Computed values

According to HSE06 with spin–orbit coupling, In2SiTe in I-42d has an intrinsic S_aa(600 K) of -577 μV K⁻¹, an intrinsic S_aa(900 K) of -393 μV K⁻¹, an intrinsic Seebeck coefficient along the c axis at 600 K of -599 μV K⁻¹ and an intrinsic Seebeck coefficient along the c axis at 900 K of -398 μV K⁻¹.